DFT results

Calculations on the copper iron sulfide CuFeS₄ [P2/m] with r2SCAN yield a net magnetization of 0.05 μB/atom.

With revTPSS, we obtain for rock salt lead sulfide a TO phonon frequency at Γ of 74.0 cm⁻¹. When it is measured, the zone-centre TO phonon is 70 cm⁻¹ (far-infrared spectroscopy).

With r2SCAN+SOC, we obtain for Ni4Au [I4/m] a magnetic anisotropy constant K of 0.95 MJ/m³, a magnetic anisotropy energy (MAE) of 0.089 meV per magnetic atom, a μ₀H_a of 4.3 T, a magnetic hardness parameter of 1.97, a theoretical maximum energy product of 62 kJ/m³ and a spin magnetization μ₀M of 0.56 T. Measurements on Ni0.8Au0.2 (alloy, fcc, Fm-3m) find a saturation magnetisation of 0.225 T (298 K, 1150 Å thick film, VSM).

Calculations on P-3m1 La2O2Se(01-11) on Pnma Cs2S(001) with r2SCAN+rVV10 with HSE06 band edges yield a VBM of La₂O₂Se relative to Cs₂S of -0.38 eV and a CBM of La₂O₂Se relative to Cs₂S of -0.34 eV.

Calculations on TaF5 [C2/m] with r2SCAN+rVV10 shifted to the HSE06 gap yield a long-wavelength limit of the optical refractive index n∞ of 1.57, an optical permittivity ε_opt of 2.47, a refractive index at a wavelength of 589 nm of 1.58, a long-wavelength birefringence of 0.058, a birefringence Δn at 589 nm of 0.061 and a νd of 66.

Calculations on a Ti₂O(PO₄)₂(1 0 0) slab [P-1] (terminated by O over O) with r2SCAN yield a displacement of surface oxygen atoms away from the middle of the slab of 0.11 Å.

With r2SCAN, we obtain for K2(AsF6)F2 [C2/m] an average Bader volume per K atom of 19.4 Å^3, an average Bader volume per As atom of 5.0 Å^3 and an average Bader volume per F atom of 16.2 Å^3.

Calculations on ScMgPd2Al4 [Amm2] with r2SCAN yield a plasma energy ħω_p of 4.65 eV, an RMS Fermi velocity of 6.25 ×10⁵ m/s, a ρ0 × λ of 15.1 ×10⁻¹⁶ Ω m², a lowest Drude plasma frequency of 4.14 eV, a ħω_p (max) of 5.37 eV and a ρλ along the most favorable axis of 11.9 ×10⁻¹⁶ Ω m².

Calculations on intermetallic Ni₃Sn [I4/mmm] with HISS (remark: without LO-TO splitting) yield a highest Γ-point phonon frequency of 270 cm⁻¹.

With HSE06+SOC, we obtain for free holes in tin monosulfide [P-1] a thermoelectric power at 300 K and a carrier density of 1e+18 cm⁻³ of 414 μV/K, a thermoelectric power at 300 K and a carrier density of 1e+19 cm⁻³ of 227 μV/K, a thermoelectric power at 300 K and a carrier density of 1e+20 cm⁻³ of 93 μV/K and a thermoelectric power at 300 K and a carrier density of 1e+21 cm⁻³ of 21 μV/K.

With r2SCAN+U, we obtain for MnFe₅(PO₄)₆ [P1] a 45 component of the elastic stiffness tensor in Voigt notation of -6.3 GPa, a 46 component of the elastic stiffness tensor in Voigt notation of 7.1 GPa and a 56 component of the elastic stiffness tensor in Voigt notation of 18.2 GPa.

Calculations on MnRu3Al2 [Cmmm] with r2SCAN yield a density of states at the Fermi energy of 0.51 per eV per atom.

With r2SCAN with HSE06 band edges, we obtain for magnesium at the copper position in Y₃CuSiS₇ [P6₃] (in the growth environment that most promotes this defect) (remark: further charges may be stable) a ΔHf (EF = E_VBM + Eg/2) of 0.73 eV.

Calculations on intermetallic AgAu₅Sn [C2/c] with r2SCAN yield a mean Bader effective charge QB of Ag of 0.29 e, a mean Bader effective charge QB of Au of -0.24 e and a mean Bader effective charge QB of Sn of 0.89 e.

With r2SCAN+rVV10, we obtain for an orthorhombic Cu₃AsS₄(1 0 0) slab an E_surf of 0.48 J m-2.

With r2SCAN+rVV10, we obtain for a CoSi₂(110)/W₂C(010) junction an ideal work of separation of 4.25 J m-2, a closest atomic contact across the interface of 1.96 Å and a work function of CoSi₂ minus that of W₂C of 0.329 eV.

Calculations on technetium tetraiodide [P2/c] with r2SCAN+rVV10 shifted to the HSE06 gap yield a b-axis refractive index at 589 nm of 3.07, a n at 589 nm along the indicatrix axis 28° from the crystallographic c axis of 3.04 and a principal refractive index at 589 nm (46° from a) of 3.98.

With r2SCAN+rVV10 with HSE06 band edges, we obtain for a V₃B₂(201)/InGaP₂(112) [zincblende (110)] Schottky contact (remark: this method failed a lab check: a barrier's change between two metals on one substrate) an n-type Schottky barrier of 0.58 eV and a p-type Schottky barrier of 1.20 eV.

With r2SCAN+rVV10, we obtain for V₂MoSe₄S₂ [P3m1] an electron effective mass in the ab plane of 0.66 m0.

With r2SCAN, we obtain for intermetallic W₅Mo [P4/mmm] an a-axis length of 3.170 Å, a lattice parameter c of 9.510 Å, a volumetric mass density of 17.64 g/cc and a mean distance to the closest neighbouring atom of 2.744 Å.

Calculations on the neutral gallium vacancy (site 1 of 2) in intermetallic YGa₆Al [P4/mmm] (64-atom host supercell) with PBEsol yield a DOS within ~0.4 eV of EF of 0.409 states/eV per atom.

Calculations on intermetallic YPt₂Cu [P4/mmm] with r2SCAN yield an interband imaginary permittivity ε″ at 0.5 eV of 5.2, an interband imaginary permittivity ε″ at 0.75 eV of 12, an interband imaginary permittivity ε″ at 1 eV of 22, an interband imaginary permittivity ε″ at 1.25 eV of 29, an interband imaginary permittivity ε″ at 1.5 eV of 49 and an interband imaginary permittivity ε″ at 2 eV of 29.

Calculations on SiGe [P6₃mc] with GFN1-xTB (tight binding) yield a G_VRH of 38.90 GPa, a Young's modulus E in the Hill approximation of 99.74 GPa, an elastic stiffness constant C11 of 132.9 GPa, an elastic stiffness constant C12 of 53.27 GPa, an elastic stiffness constant C13 of 42.33 GPa and an elastic stiffness constant C33 of 144.2 GPa.

Calculations on SrCuInSe3 [P21/m] with r2SCAN+rVV10 shifted to the HSE06 gap yield a calculated E_onset − Eg of 0.21 eV, a direct absorption edge (α = 10 μm⁻¹) of 2.53 eV, a direct absorption coefficient at 589 nm of 2.9 per μm and an ideal solar cell efficiency for a 0.5 μm thick absorber with direct absorption only of 23.2 %.

Calculations on a hexagonal C(0001)/ZnSnSb₂(101) Schottky contact with r2SCAN+rVV10 with HSE06 band edges (remark: this method failed a lab check: a barrier's change between two metals on one substrate) yield an n-type Schottky barrier of 0.291 eV and a p-type Schottky barrier of 0.0709 eV.

With r2SCAN, we obtain for lithium cyanamide [I4/mmm] (T = 600 K) a frequency at which the normalised accumulated lattice thermal conductivity reaches 50% of 114 cm⁻¹.

Calculations on C₁₆H₁₂O₂ [P2₁] with r2SCAN+rVV10 yield an elastic shear modulus of 5.3 GPa, a modulus of elasticity in tension of 14.1 GPa, a transverse contraction ratio of 0.32, a volumetric mass density of 1.39 g/cc, a bulk modulus under hydrostatic loading of 12.4 GPa and an A^U of 2.0.

With r2SCAN, we obtain for the chromium nickel antimonide CrNiSb₂ [P-3m1] a ρ × λ (worst axis) of 29.0 ×10⁻¹⁶ Ω m².

Calculations on the sodium cerium rhodium hydride NaCeRhH₆ [F-43m] with r2SCAN yield a real part ε1 of the complex permittivity for 633 nm light of 2.0 and an ε2 at 633 nm of 2.8.

With RPBE, we obtain for the (103) surface of CuHgTe2 [I-42d] (remark: on (103), C next to Cu, O to Te) a dissociative adsorption barrier of gas-phase CO₂ (RPBE) of 2.708 eV and a RPBE transition-state energy for CO₂ dissociation of 2.71 eV.

With r2SCAN+rVV10, we obtain for a NbAs(001)/LiTaO₃(11-20) junction a closest atomic contact across the interface of 2.14 Å.

With r2SCAN+rVV10, we obtain for the strontium yttrium silver telluride SrYAgTe₃ [Cmcm] an energy spacing of the two uppermost valence bands of 0.00 eV.